Computed values

When pentamolybdenum trisilicide (110) [I4/mcm] on a tellurium dioxide (110) [P41212] substrate is calculated with r2SCAN+rVV10, the minimum interfacial distance is 1.71 Å and the interface dipole barrier is 0.962 eV.
We ran DFT (PBEsol) on Sr2Cr3As2O2 in I-4m2 and found that its mean atomic volume is 16.0 Å3/atom.
When K2Gd4Cu4S9 in C2/m, #12 is calculated with r2SCAN shifted to the HSE06 gap, the calculated energy difference ΔE (absorption onset minus band gap) is 0.95 eV, the photon energy hν at the 10 per micron onset of direct absorption is 3.08 eV, the direct optical absorption coefficient α at λ = 589 nm is 0.42 per μm and the theoretical maximum power conversion efficiency of a 0.5 μm thick solar cell from direct absorption is 10.2 %.
When Si0.167C0.833:H glass (22 at.% H, ρ = 2.106 g/cm³) is calculated with r2SCAN+rVV10 (remark: a learned potential made the glass), the elastic modulus (E) is 161.765 GPa, the average coordination number is 3.348, the bond length (mean) is 1.623 Å, the energy of formation ΔEf is 0.317 eV/atom and the calculated pressure is 1.097 GPa.
We ran SCAN on CaP2O4 in I4/mmm, #139 and found that its average electron effective mass is 0.32 m0.
We ran HSE06 hybrid DFT on In2VF4 in Pbam, #55 and found that its calculated band-gap energy is 0.27 eV.
We ran r2SCAN meta-GGA on Y5PuS6 in C2/m and found that its magnetic moment per atom is 0.00 μB per atom.
We ran r2SCAN+rVV10 with HSE06 band edges on a P-site vacancy (V_P) in AgScP2S6 in P-31c, #163 and found that its charge-state transition level (0/+1) referenced to the VBM is 1.49 eV, its charge-state transition level (0/+1) under the CBM is 1.48 eV, its charge-state transition level (−1/0) referenced to the VBM is 1.49 eV and its charge-state transition level (−1/0) under the CBM is 1.47 eV.
We ran r2SCAN+D3(BJ) on a neutral S-site vacancy (V_S) (site 3 of 3) in TiSn3S6Se2 in P-3m1, #164 (36-atom cell, from the pure elements) and found that its energy of formation is 1.63 eV.
When AgSeO4 in C2/c (at 300 K) is calculated with r2SCAN meta-GGA, the frequency at 50% cumulative lattice thermal conductivity for 100 nm grains is 47 1/cm and the frequency at 90% cumulative lattice thermal conductivity for 100 nm grains is 181 1/cm.
We ran DFT (PBEsol) on MnZnS2 in P3m1, #156 (spins ferromagnetic) and found that its largest on-site spin moment is 4.262 μ_B.
We ran r2SCAN+rVV10 and r2SCAN on MgHgSeS in R3m, #160 and found that its frequency of the most intense Raman mode is 251 1/cm, its strongest Raman peak area as % of total spectral area is 35, its Raman scattering efficiency S of the strongest mode is 430 ×10⁻⁹ per cm per sr, its total Raman scattering efficiency is 1200 ×10⁻⁹ per cm per sr and its mean optical dielectric constant is 6.60.
When Ca5N2Se2 in C2/m, #12 is calculated with r2SCAN meta-GGA, the root mean square displacement (RMSD) of Ca along the crystallographic a axis at 298 K is 0.100 Å, the rms displacement of Ca along the b axis at 298 K is 0.099 Å, the Ca c-axis RMS displacement at 298 K is 0.111 Å, the root mean square displacement (RMSD) of N along the crystallographic a axis at 298 K is 0.105 Å, the rms displacement of N along the b axis at 298 K is 0.090 Å and the N c-axis RMS displacement at 298 K is 0.103 Å.
When the (111) surface plane of Cu2ZnO4 in Fd-3m, #227 (top layer Cu, then Zn, from the bulk band edges) is calculated with HSE06 hybrid DFT, the valence band maximum below the vacuum level is 4.30 eV.
When a C-for-P substitution (C_P) in IrPTe in Pbca, #61 (in the growth that favours it most) is calculated with r2SCAN with HSE06 band edges (remark: further charges may be stable), the energy of defect formation with the Fermi level at the gap centre is 3.27 eV.
When the (100) surface of Sr4(CN2)N2 in Pnma (ending in Sr over N, N and Sr) is calculated with r2SCAN meta-GGA (remark: The ionisation energy lies outside the usual range, so it may be wrong), the Δz of surface Sr (positive away from the slab center) is -0.39 Å.
We ran r2SCAN+rVV10 on CsKGeSe2S in C2/m and found that its calculated band-gap energy is 2.15 eV.
We ran r2SCAN meta-GGA on LaY2Ru2 in P4/mbm, #127 and found that its La 5d PDOS at EF (states/eV/La atom) is 0.48, its La 4f PDOS at EF (states/eV/La atom) is 0.049, its Y 4d PDOS at EF (states/eV/Y atom) is 0.34 and its Ru 4d PDOS at EF (states/eV/Ru atom) is 0.28.
We ran r2SCAN meta-GGA on Zr3Zn4In2 in C2/m, #12 and found that its N(EF) is 0.42 per eV per atom.
When p-type carriers in Lu3TaO7 in P-1, #2 is calculated with HSE06 + SOC, the maximum PF/τ at 300 K is 9.4 ×10¹⁰ W/(m K² s), the maximum PF/τ at 600 K is 13 ×10¹⁰ W/(m K² s) and the maximum PF/τ at 900 K is 15 ×10¹⁰ W/(m K² s).
When Ca2Ni5Zn12 in R-3m is calculated with r2SCAN meta-GGA, the N(EF) is 0.47 per eV per atom.
When Sc2FeGeC in P4/mmm, #123 is calculated with r2SCAN meta-GGA, the mean Bader basin volume V_Bader of Sc is 10.6 Å³, the mean Bader basin volume V_Bader of Fe is 14.3 Å³, the mean Bader basin volume V_Bader of Ge is 28.1 Å³ and the mean Bader basin volume V_Bader of C is 13.6 Å³.
We ran r2SCAN with HSE06 band edges on a Li-for-Ca substitution (Li_Ca) in barytocalcite BaCa(CO3)2 (remark: further charges may be stable) and found that its zero-phonon line (ZPL) for electron capture at q = 0 is 5.10 eV, its Franck–Condon shift for electron capture at charge 0 is 1.10 eV, its average phonon energy for electron capture in charge state 0 is 73 meV, its classical CC-diagram barrier to nonradiative electron trapping by a defect of charge 0 is 3.63 eV, its luminescence band maximum for radiative capture of an electron by the defect with charge 0 is 4.00 eV and its emission linewidth at 300 K for electron capture by the 0 charge state is 0.71 eV.
We ran r2SCAN+U on NaMnF4 in P21/c, #14 and found that its root mean square displacement (RMSD) of Na along the crystallographic a axis at 298 K is 0.132 Å, its rms displacement of Na along the b axis at 298 K is 0.132 Å, its Na c-axis RMS displacement at 298 K is 0.130 Å, its root mean square displacement (RMSD) of Mn along the crystallographic a axis at 298 K is 0.097 Å, its rms displacement of Mn along the b axis at 298 K is 0.090 Å and its Mn c-axis RMS displacement at 298 K is 0.086 Å.
When the (100) surface plane of LaAu2ZnAl in I-4m2, #119 (4.2 Å film) is calculated with HSE06 hybrid DFT, the E_vac − EF is 3.82 eV.
When YAg2ScO4 in P2/c, #13 is calculated with r2SCAN meta-GGA, the ρ is 5.69 g cm⁻³, the formation energy with respect to competing phases is 15 meV atom⁻¹ and the cohesive energy is 5.63 eV/atom.
We ran r2SCAN meta-GGA on In3HfF7 in Cm and found that its In 5s orbital occupancy per atom is 1.7, its occupied In 5s band centre relative to the VBM is -1.71 eV, its In 5p orbital occupancy per atom is 0.5, its occupied In 5p band centre relative to the VBM is -3.45 eV, its Hf 5d orbital occupancy per atom is 1.5 and its occupied Hf 5d band centre relative to the VBM is -5.88 eV.
When Cd3Mg2Cu2As4 in P-3m1 is calculated with DFT (PBEsol), the heat of formation is -0.10 eV/atom.
When the (11-20) surface plane of TiTa3O6 in R-3, #148 (top layer O, then O (out of TaO2), TaO (out of TaO2) and TaO) is calculated with r2SCAN+U, the ESS − EV (filled surface states) is 0.15 eV and the average surface stress (fxx + fyy)/2 (positive in tension) is -0.3 N/m.
We ran r2SCAN meta-GGA on HfIr6InB in P4/nmm, #129 and found that its G-modulus is 137 GPa and its elastic modulus (E) is 354 GPa.
We ran r2SCAN meta-GGA on NdPdP in P63/mmc, #194 and found that its Nd 5d orbital occupancy per atom is 2.0, its occupied Nd 5d band centre relative to EF is -3.21 eV, its Pd 4d orbital occupancy per atom is 9.3, its occupied Pd 4d band centre relative to EF is -3.85 eV, its P 3p orbital occupancy per atom is 3.9 and its occupied P 3p band centre relative to EF is -3.62 eV.
We ran r2SCAN meta-GGA on AcNpTiO6 in P312 and found that its E above hull is 67 meV atom⁻¹, its cohesive energy is 6.74 eV/atom, its ρ is 7.37 g cm⁻³ and its SOC-corrected formation energy is -3.449 eV/atom.